{"formula": "AgSn", "sg": "R-3m", "xc": "r²SCAN", "cell volume V (hexagonal axes, Z = 3) [Å³]": 131.2}
{"formula": "Cs4Sr4AsPBi2", "sg": "#107", "xc": "r2SCAN+D3(BJ)+SOC", "unit cell volume [Å³]": 1059, "number of atoms in the cell": 24}
{"formula": "Ag4Au4Se3S", "sg": "Cm", "xc": "PET-OMat-S+D3(BJ) (machine-learned potential)", "remark": "doubtful: it relaxed to a cell whose proportions differ from the given one's by over 8%", "cell volume V [Å³]": 549.8, "number of formula units Z": 2}
{"formula": "GaCoFeMn", "sg": "#216", "xc": "optB88-vdW", "volume of the unit cell (16 atoms) [Å³]": 183.8, "volume per atom [Å³]": 11.49}
{"formula": "Cu7TlO4", "sg": "#12", "xc": "PBEsol", "cell volume (24 atoms) [Å³]": 339.0}
{"formula": "Ag4IClBr2", "sg": "#82", "xc": "PBEsol", "unit cell volume [Å³]": 465.8, "number of atoms in the cell": 16}
{"formula": "Mo2ZnO4", "sg": "#227", "xc": "r2SCAN+U", "unit-cell volume (Z = 8) [Å³]": 673.1, "volume per atom [Å³]": 12.02}
{"formula": "Cd2Zn2STe3", "sg": "Amm2", "xc": "PET-MAD-S 1.6 (machine-learned potential)", "unit cell volume [Å³]": 467.2, "number of formula units Z": 2}
{"formula": "Hf2TiC3", "sg": "I4/mmm", "xc": "HSE06", "cell volume V [Å³]": 140.8, "number of atoms in the cell": 12, "volume per atom [Å³]": 11.74}
{"formula": "Al2Li2TeSe3", "sg": "#5", "xc": "PET-OMAD-S (machine-learned potential)", "cell volume (16 atoms) [Å³]": 390.4}
{"formula": "Mg3Hg2Se5", "sg": "R3m", "xc": "r2SCAN+rVV10", "unit cell volume (hexagonal axes) [Å³]": 816.0, "number of formula units Z": 3}
{"formula": "ScPtF6", "sg": "P-1", "xc": "HSE06", "unit cell volume (Z = 1) [Å³]": 122.7, "volume per atom [Å³]": 15.34}